Q: What does PBEsol give for Sr2GeCrO6 [P-3m1]?
A: The volume of the conventional unit cell is 123.7 Å³ and the number of formula units Z is 1.

Task: estimate the SOGGA11 result for tetragonal Bi1 Br1 Ca4 Te2 [I4/mmm, no. 139].
Answer: volume of the conventional unit cell (Z = 2) 541.7 Å³

Q: What does BEEF-vdW give for monoclinic Hg1 Mg1 O6 Zn4 [C2, no. 5]?
A: The volume of the conventional unit cell (Z = 2) is 267.8 Å³ and the volume per atom is 11.16 Å³.

Task: estimate the RPBE+D3 result for orthorhombic Cs1 Cu1 O1 [Cmcm, no. 63].
Answer: volume of the conventional unit cell 341.8 Å³ and number of formula units Z 4

Task: estimate the optB88-vdW result for trigonal Ga1 Ge2 Sb1 Se5 [P3m1, no. 156].
Answer: volume of the conventional unit cell 233.0 Å³ and number of atoms in the cell 9

Q: What does r²SCAN+rVV10 give for Mg4Te3Se [Pmm2]?
A: The volume of the conventional unit cell (8 atoms) is 251.1 Å³.

Task: estimate the PBEsol result for Ir3Cu2 [R-3m].
Answer: volume of the conventional unit cell (hexagonal axes) 197.8 Å³, number of formula units Z 3 and volume per atom 13.19 Å³

Q: What does PET-OMAD-S (machine-learned potential) give for trigonal Ag1 Ir2 Sc3 [P-3m1, no. 164]?
A: The volume of the conventional unit cell (Z = 1) is 102.1 Å³.

Task: estimate the r2SCAN result for orthorhombic Fe4 Sb3 Sn1 [Amm2, no. 38].
Answer: volume of the conventional unit cell (Z = 6) 1025 Å³

Task: estimate the LDA result for tetragonal Co2 S2 Tl1 [I4/mmm, no. 139].
Answer: volume of the conventional unit cell 165.1 Å³ and number of atoms in the cell 10

Q: What does PET-OMAD-S (machine-learned potential) give for rhombohedral In6 O12 W1 [R-3, no. 148]?
A: The volume of the conventional unit cell (hexagonal axes) is 704.5 Å³ and the number of formula units Z is 3.

Task: estimate the r²SCAN+rVV10 result for orthorhombic F4 W1 [Immm, no. 71].
Answer: volume of the conventional unit cell (20 atoms) 255.2 Å³